Ga4Al2P3Sb3 [P3m1] by PBEsol+D3(BJ) -> theoretical E_gap (HOMO-LUMO) 0.000 eV
trigonal MgMn(OH)2Cl2 [P3m1] by HSE06 -> theoretical VBM–CBM gap 4.79 eV
Ti2GeSi [P21/m], neutral Ge vacancy, Ge-rich by r2SCAN -> E_form 2.25 eV
Y2CrVO8 [F222] by r²SCAN+U -> principal component of the electric field gradient at the chromium site 10.6 ×10²¹ V/m², electric field gradient asymmetry η at the chromium nucleus 0.28, Cr quadrupolar coupling magnitude 38.5 MHz, highest NQR transition frequency for Cr 19.5 MHz, principal component of the electric field gradient at the vanadium site -4.30 ×10²¹ V/m², electric field gradient asymmetry η at the vanadium nucleus 0.20
C7H6AgNO2 [Pna21] by r²SCAN+rVV10 -> number of electrons in occupied 4d states per Ag atom 9.8, VBM-referenced center of mass of the occupied Ag 4d partial DOS -2.66 eV, number of electrons in occupied 2p states per C atom 2.7, VBM-referenced center of mass of the occupied C 2p partial DOS -5.60 eV, number of electrons in occupied 2p states per O atom 4.7, VBM-referenced center of mass of the occupied O 2p partial DOS -4.19 eV
tetragonal BaNd2In2O7 [P4_2/mnm], at T = 300 K by r2SCAN -> third- to second-order force ratio F3/F2 in percent at classical thermal displacements 16, 100 × τ_4ph⁻¹/τ_total⁻¹ for heat-carrying modes 6, tunnelling contribution as a percentage of thermal conductivity 21
trigonal MgSb4Te7 [P-3m1], neutral Sb-site vacancy (site 1 of 2), 48-atom supercell, referenced to the pure elements by r²SCAN+D3(BJ) -> E_form 1.92 eV
NiIr2O6 [P42/mnm] by r²SCAN+U -> N(EF) 0.29 per eV per atom
orthorhombic Be2GeO4 [Pmn2_1] by r2SCAN -> formation energy per atom -2.41 eV atom⁻¹
MgZnTe2 [P-4m2] by HSE06 -> theoretical VBM–CBM gap 2.49 eV
trigonal RbNaSO4 [P31c] by r2SCAN -> E above hull 24 meV atom⁻¹, cohesive energy of the solid 4.29 eV atom⁻¹, calculated density 2.84 g cm⁻³
La2RhRuO8 [P-1] by r²SCAN shifted to the HSE06 gap -> theoretical absorption onset energy minus bandgap 0.02 eV, direct-transition absorption onset at α = 10 × 10⁴ cm⁻¹ 1.68 eV, α_direct at λ = 589 nm 11 per μm, ideal solar cell efficiency for a 0.5 μm thick absorber with direct absorption only 29.9 %
rhombohedral La2Ge2Te [R-3m] by r²SCAN+rVV10 -> resistivity × MFP, worst axis 83.2 ×10⁻¹⁶ Ω m²
Sr2MnPdO6 [R-3m] by r²SCAN+U -> hole effective mass mh* in the (001) plane 8.0 m₀, c-axis hole effective mass 24 m₀
hexagonal ZrSiC2 [P6_3mc] by vdW-DF2 -> c13 75.54 GPa, c33 311.3 GPa, c44 19.79 GPa, Poisson's ratio from the Hill-averaged bulk and shear moduli 0.343, polycrystalline longitudinal elastic wave velocity vl 6.869 km/s, polycrystalline transverse sound velocity 3.355 km/s
trigonal La6MnSn2S14 [P3], at T = 300 K by r2SCAN -> κL along a in a single 100 nm grain 0.90 W/mK, lattice thermal conductivity along the b axis within a single 100 nm grain 0.90 W/mK, lattice thermal conductivity along the c axis within a single 100 nm grain 1.1 W/mK
tetragonal La4YCu5 [P4/mmm], (110) slab, 7.5 Å thick film by HSEsol (remark: doubtful: the cells may differ in a second way, such as a distortion that only some of them made, so their differences needn't come from the stated change) -> E_vac − EF 2.98 eV
triclinic C8H13CdCl2N5O4 [P-1], F dopant on an O site, 2i, frac. coords. 0.22 0.92 0.41, atomic μ fixed by the host's decomposition phases by r²SCAN+rVV10 with HSE06 band edges (remark: further charges may be stable) -> formation energy (charge +1, Fermi level at VBM) -0.08 eV, formation energy (charge -1, Fermi level at VBM) 4.26 eV
TaWSe3Te [P3m1] by r²SCAN+rVV10 -> V/N 22.7 A^3/atom
tetragonal Sc4TiIn5 [P4/mmm], (110) slab, 8.8 Å thick film by r2SCAN -> average nearest-neighbor distance 3.053 Å, separation of the film's two opposite outermost atomic planes 6.884 Å, minimum interatomic distance 2.851 Å
diamond-cubic Ge [Fd-3m], C on Ge's site next to interstitial H by HSE06 -> M_tot (q = 0) 1 μ_B, M_tot (q = -1) 0 μ_B
orthorhombic BaLaAuTeSe2 [Cmcm], F dopant on a Se site by HSE06 -> charge-state transition level (+/-) referenced to the VBM 1.25 eV, charge-state transition level (+/-) under the CBM 0.51 eV
rhombohedral Lu2YAlO6 [R-3], in the unit cell of La2YAlO6 by LC-ωPBE -> theoretical VBM–CBM gap 10.71 eV
cubic La6Mg23P [Fm-3m] by r2SCAN -> number of electrons in occupied 5d states per La atom 2.8, centre of gravity of the occupied La 5d states with respect to the Fermi energy -1.34 eV, number of electrons in occupied 4f states per La atom 0.1, centre of gravity of the occupied La 4f states with respect to the Fermi energy -1.12 eV, number of electrons in occupied 3p states per P atom 3.7, centre of gravity of the occupied P 3p states with respect to the Fermi energy -2.63 eV